First-principles data

| Formula | Space group | Method | Remark | Result |
|---|---|---|---|---|
| InAlAsBi | P2221 | LC-ωPBE+SOC | - | volume of the conventional unit cell (Z = 2) 225.7 Å³ |
| In5Ga2Sb3As4 | R3m | r²SCAN+D3(BJ) | - | unit-cell volume (hexagonal axes) 1225 Å³; number of atoms in the cell 42; volume per atom 29.17 Å³ |
| orthorhombic MgTi2N3 | Immm, No. 71 | r²SCAN | - | unit-cell volume (Z = 2) 114.7 Å³ |
| tetragonal ScPd15Pb4 | P4/mmm, No. 123 | r²SCAN | - | unit cell volume (20 atoms) 333.6 Å³; volume per atom 16.68 Å³ |
| orthorhombic MoNiAg2Al6 | Amm2, No. 38 | GGA-PBEsol | - | conventional cell volume (20 atoms) 296.7 Å³ |
| orthorhombic ordered Ba0.5Ca0.5PdAl2 | Amm2, No. 38 | r²SCAN | - | conventional cell volume 362.7 Å³; number of atoms in the cell 16 |
| Pd | Fm-3m | SCAN | - | unit cell volume (4 atoms) 59.51 Å³ |
| CdHg3ZnSe5 | R3m | optB88-vdW | - | cell volume (hexagonal axes, 30 atoms) 872.3 Å³ |
| trigonal Ho2CN2O2 | P-3m1, No. 164 | r²SCAN | - | cell volume (7 atoms) 96.68 Å³ |
| monoclinic Sn6As7P | C2, No. 5 | r²SCAN+rVV10 | - | unit cell volume 1523 Å³; number of formula units Z 4; volume per atom 27.19 Å³ |
| tetragonal Y2MgPd2 | P4/mbm, No. 127 | r²SCAN | - | unit-cell volume 222.5 Å³; number of formula units Z 2 |
| NaYAsBr | P4/mmm | r²SCAN | - | volume of the unit cell (Z = 1) 100.7 Å³ |
| D4-ordered silver antimony telluride | - | r²SCAN+rVV10 | - | volume of the unit cell (Z = 16) 1777 Å³ |
| cubic ruthenium | Fm-3m, No. 225 | GGA-PBEsol | - | conventional cell volume (4 atoms) 53.48 Å³; volume per atom 13.37 Å³ |
| tetragonal Pd6FeCoAg4 | I4/mmm, No. 139 | HSE06 | not the ground state | conventional cell volume 373.3 Å³; number of atoms in the cell 24 |
| hexagonal ordered InGa0.5Al0.5S3 | P-6m2, No. 187 | PBE+D4 | - | cell volume V 207.2 Å³; number of atoms in the cell 10 |